At the r²SCAN level, 8H-zinc sulphide (remark: signs depend on the cell's orientation) shows a piezoelectric constant d15 of -2.7 pC/N, a piezoelectric constant d31 of -0.9 pC/N and a piezoelectric constant d33 of 1.6 pC/N.
According to r²SCAN+rVV10 and r²SCAN, molybdenum dibromide dioxide [No. 9] (remark: signs depend on the cell's orientation) has a piezoelectric constant d11 of -1.3 pC/N, a piezoelectric constant d12 of -7.7 pC/N, a piezoelectric constant d13 of 11.7 pC/N, a piezoelectric constant d15 of -3.4 pC/N, a piezoelectric constant d24 of -2.3 pC/N and a piezoelectric constant d26 of 0.5 pC/N.
According to r²SCAN, AgScCr2O8 [I-4m2] (remark: signs depend on the cell's orientation) has a piezoelectric constant d15 of 14.7 pC/N and a piezoelectric constant d31 of -3.5 pC/N.
According to r²SCAN, IrAsTe [No. 198] (remark: signs depend on the cell's orientation) has a piezoelectric constant d14 of 1.7 pC/N.
According to r²SCAN, ScGeSbO6 [No. 102] (remark: signs depend on the cell's orientation) has a piezoelectric constant d15 of 1.1 pC/N, a piezoelectric constant d31 of 0.1 pC/N and a piezoelectric constant d33 of -0.1 pC/N.
According to r²SCAN, germanium monoxide [No. 19] (remark: signs depend on the cell's orientation) has a piezoelectric constant d14 of -5.0 pC/N, a piezoelectric constant d25 of -58.4 pC/N and a piezoelectric constant d36 of -3.7 pC/N.